Simulation summary

1. Nb₅Ga₃ (space group I4/mcm, tetragonal): rVV10 cell volume V 554.2 Å³, number of formula units Z 4
2. Ti₂MnIn (space group P4/mmm, tetragonal): MS2 cell volume V 62.78 Å³, number of atoms in the cell 4, volume per atom 15.70 Å³
3. GeO₂ (space group P6₃/mmc, hexagonal): GGA-PBEsol (remark: doubtful) cell volume V 257.5 Å³, number of formula units Z 4
4. VMoN₂ (space group P6₃/mmc, hexagonal): r²SCAN cell volume V (8 atoms) 77.04 Å³
5. BeSi₃B₂₁As₃ (space group P1, triclinic): r2SCAN+rVV10 cell volume V 281.4 Å³, number of atoms in the cell 28
6. NiAg₅In₄ (space group C2/m, monoclinic): HSE cell volume V 417.3 Å³, number of formula units Z 2
7. CaLa2SnO6 (space group P21/c): MACE-MPA-0 (machine-learned potential) cell volume V 292.4 Å³, number of formula units Z 2
8. NiOsO₃(OH) (space group Pc, monoclinic): r2SCAN+U cell volume V (Z = 2) 130.3 Å³
9. Si (space group Ia-3): PET-MAD-S 1.6 (machine-learned potential) cell volume V (16 atoms) 293.7 Å³, volume per atom 18.36 Å³
10. skutterudite Sn3Ir2S3 (space group R-3): r²SCAN cell volume V (hexagonal axes) 2014 Å³, number of atoms in the cell 96
11. BaCu₄Se₃ (space group R3̄m, rhombohedral): r²SCAN cell volume V (hexagonal axes, Z = 3) 482.4 Å³
12. Hf₄N₅ (space group I4/m, tetragonal): r²SCAN cell volume V (18 atoms) 225.9 Å³
13. Hg₃Zn₅S₆Se₂ (space group P3m1, trigonal): MACE-MPA-0 (machine-learned potential) cell volume V 374.4 Å³, number of formula units Z 1
14. CaZnNI (space group R3m, rhombohedral): r²SCAN cell volume V (hexagonal axes) 234.2 Å³, number of atoms in the cell 12
15. TiTeO₄ (space group Pnna, orthorhombic): r2SCANh cell volume V (24 atoms) 317.5 Å³
16. Ba₂ZrMoO₆ (space group P4/mmm, tetragonal): r2SCAN+U cell volume V 284.8 Å³, number of atoms in the cell 20
17. Fe₃Mn₂Ni (space group P4/mmm, tetragonal): GGA-PBEsol cell volume V 64.48 Å³, number of formula units Z 1, volume per atom 10.75 Å³
18. NaSi (space group I4₁/acd, tetragonal): SevenNet-l3i5 (machine-learned potential) (remark: doubtful: it relaxed to a cell whose proportions differ from the given one's by over 8%) cell volume V 918.0 Å³, number of atoms in the cell 32
19. NiCrO₃ (space group P1̄, triclinic): r2SCAN+U cell volume V 95.90 Å³, number of formula units Z 2
20. Cu₂InAlO₄ (space group P2/m, monoclinic): SevenNet-0+D3(BJ) (machine-learned potential) cell volume V 95.51 Å³, number of formula units Z 1
21. Mn₂PtNi₅ (space group Cmmm, orthorhombic): MACE-MPA-0 (machine-learned potential) cell volume V 194.5 Å³, number of atoms in the cell 16, volume per atom 12.16 Å³
22. Co3Ag (space group Pmmn): GGA-PBEsol cell volume V (Z = 2) 96.42 Å³
23. Pb₂Hg₂SeTe₃ (space group R3̄m, rhombohedral): r²SCAN cell volume V (hexagonal axes) 722.5 Å³, number of formula units Z 3, volume per atom 30.11 Å³
24. BaCa₂Zn₂Ga₂ (space group R3̄m, rhombohedral): GGA-PBEsol cell volume V (hexagonal axes, 21 atoms) 546.1 Å³
25. BiSbSe₃ (space group Cc, monoclinic): LDA cell volume V 531.0 Å³, number of atoms in the cell 20
26. LiAlSe₂ (space group I4̄2d, tetragonal): r²SCAN cell volume V (16 atoms) 370.9 Å³
27. Pt5CdAs (space group P4/mmm): r2SCAN+rVV10 cell volume V (Z = 1) 113.1 Å³
28. Rb2ZrO3 (space group Cmcm): r²SCAN cell volume V 469.4 Å³, number of formula units Z 4
29. BaMgMnN₂ (space group P4/nmm, tetragonal): r²SCAN cell volume V (Z = 2) 167.3 Å³, volume per atom 16.73 Å³
30. ordered Ti₂Sn₀.₅Ge₀.₅AsTe₂ (space group I4̄2m, tetragonal): HSE06+D3(BJ) cell volume V (24 atoms) 453.4 Å³
31. CeRhGe (space group Pnma, orthorhombic): r²SCAN cell volume V 234.0 Å³, number of formula units Z 4
32. ordered SrS₀.₅Te₀.₅ (space group R3̄m, rhombohedral): GGA-PBEsol cell volume V (hexagonal axes) 373.8 Å³, number of atoms in the cell 12, volume per atom 31.15 Å³